First-principles data

r2SCAN+rVV10 gives BeSbBr4 (space group P-42c) a volume of 29 Å³ per atom. r2SCAN gives Na2Mg(CO3)2 (space group R-3) a formation energy of -2.0 eV/atom. PBEsol gives ordered CuI0.75Cl0.25 (space group P-43m) an incompressibility of 51 GPa. PET-OMat-S (machine-learned potential) predicts that Mg3PbSe4 (space group Pm-3m) has an incompressibility of 57 GPa. r2SCAN gives SrPdSnF (space group P4/nmm) a density of 6.44 g/cm3, a signed distance to the hull of all other phases (positive above) of 101 meV/atom, an E_coh of 4.46 eV/atom and an electronic DOS g(E_F) of 0.25 per eV per atom. HSE06 predicts that BaThF6 (space group P-6m2) has a computed minimum vertical gap between the valence and conduction bands of 7.50 eV. r2SCAN gives BaAg(CN)3 (space group P21/m) a density of 3.57 g/cm3 and an E_coh of 5.44 eV/atom. r2SCAN+rVV10 gives CsSbO2 (space group C2/c) a density of 5.16 g/cm3 and an E_coh of 4.00 eV/atom. When Na2GeO3 (Cmc21) is measured, the density is 3.31 g/cm³ (orthorhombic). r2SCANh gives Na2GeO3 (space group Cmc21) a computed minimum vertical gap between the valence and conduction bands of 4.97 eV, a density of 3.38 g/cm3 and a signed distance to the hull of all other phases (positive above) of -61 meV/atom. PBEsol gives Li2ZnGe (space group F-43m) an aggregate compressional wave velocity V_P of 5.021 km/s, a S-wave velocity of the polycrystalline material of 3.128 km/s and a Debye temperature derived from elastic moduli of 425.8 K. r2SCAN predicts that ordered Si0.5Sn0.5 (space group P63mc) (under biaxial strain of +0.75% in the (0001) plane) has a strain energy E_s of 1.457 meV/atom and a mean in-plane stress σ_∥ (positive = tensile) of 1.138 GPa. r2SCAN predicts that HfMnH7 (space group R3m) has a magnetization M of 0.0 μ_B/atom.